First-principles data

With r²SCAN+rVV10 with HSE06 band edges, we obtain for the GdInO3 (10-10) [P63cm]/MgF2 (110) [P42/mnm] heterointerface (remark: 4f levels left out) a valence-band edge of the film above that of the substrate of 3.21 eV and a conduction-band edge of the film above that of the substrate of -2.88 eV. Calculations on La2Pd4ZnSb3 [P-4m2] with r2SCAN meta-GGA yield an electric field gradient (EFG) V_zz at lanthanum nuclei of -2.75 ×10²¹ V/m², an electric field gradient asymmetry η at the lanthanum nucleus of 0.90, a La quadrupolar coupling constant C_Q (absolute value) of 13.7 MHz and a highest ν_NQR(La) of 2.68 MHz.